First-principles data

Formula & Space group & System & Functional & Remark & Minimum optical phonon frequency ω$_{min}$ at the Γ point (imaginary modes negative) [cm-1] \\
\hline
Al3 Co1 Ni1 Ru1 & P4mm, No. 99 & - & PET-OMat-S (machine-learned potential) & - & 134.3 \\
Al1 N1 O8 Sc4 Si1 & P2$_1$/c, No. 14 & - & DFT-HSE06 & - & 86.28 \\
ordered SnSi$_{1.5}$Ge$_{0.5}$C$_2$ & R3m, No. 160 & at 1.5 GPa & DFT-r2SCAN & - & 68.52 \\
C1 Ge2 Pb5 & Pmm2, No. 25 & - & HISS & doubtful: it relaxed to a cell whose proportions differ from the given one's by over 8% & 13.66 \\